First-principles data

## monoclinic KAgInF6 [C2]
HSE06 results
sizes of the largest moments within atomic spheres (Ag): 0.64 μB

## LiBeBO$_{3}$ [P$\bar{1}$], holes
HSE06+SOC results
remark: The holes are so heavy that they may hop rather than move in bands, which the calculation assumes
highest power factor over relaxation time (300 K): 20 ×10¹⁰ W/(m K² s)
highest power factor over relaxation time (600 K): 25 ×10¹⁰ W/(m K² s)
highest power factor over relaxation time (900 K): 25 ×10¹⁰ W/(m K² s)

## Ca6PuO8 [Fm-3m]
r2SCAN results
energy above hull: 76 meV/atom
cohesive energy: 5.78 eV/atom
density: 4.53 g/cm³
formation energy with spin-orbit coupling: -3.225 eV/atom

## SrRhF$_{6}$ [P$\bar{1}$]
r2SCAN results
volume: 13 Å³/atom

## BaPb [Cmcm], (001) surface, ending in BaPb over BaPb
r2SCAN results
surface energy: 0.5 J/m2

## Fr2RbTlCl6 [Fm-3m]
r²SCAN+rVV10 shifted to the HSE06 gap results
refractive index at long wavelengths: 1.71
electronic permittivity: 2.92
refractive index at 589 nm: 1.74
Abbe number: 29
onset of direct absorption at 1 per μm: 4.17 eV
computed onset above band gap: 0.36 eV

## Fe4NiGa2 [C2/m]
PET-OMat-S (machine-learned potential) results
volume: 12 Å³/atom

## CsCuRu$_{2}$O$_{8}$ [R$\bar{3}$]
r2SCAN results
formation energy: -1.0 eV/atom

## Sr3CdPtO6 [C2/c], on the lattice of Sr3CuPtO6
HSE06 results
computed smallest direct gap: 4.218 eV

## CaInVF$_{6}$ [P312], under uniaxial strain of -1.5% in the [0001] direction
PBEsol results
lowest optical phonon at the zone centre (negative if imaginary): 44.92 cm⁻¹

## Na$_{3}$Ga$_{3}$SiSe$_{8}$ [P4/nbm]
HSE06 results
computed least direct gap: 2.62 eV

## RuAl$_{2}$ [Fddd], under biaxial strain of +2% in the (001) plane, other dimensions fixed
HSE12 results
computed smallest direct gap: 1.829 eV